Simulation summary

S (P3121) | SevenNet-l3i5 (machine-learned potential) | unit cell volume (3 atoms) 94.66 Å³